Calculated properties

Formula & Symmetry & System & Functional & Formation energy with Fermi level in mid gap [eV] \\
\hline
B-tantalum(V) oxide & C2/c & substitutional Zr on the Ta site, in the growth that favours it most & r2SCAN with HSE06 band edges & 0.62 \\
ordered MgBr$_{0.5}$Cl$_{1.5}$ & R$\bar{3}$m & substitutional Ni on the Mg site, site 9e at 0.5 0 0, in the growth that favours it most & r2SCAN+rVV10 with HSE06 band edges & 0.35 \\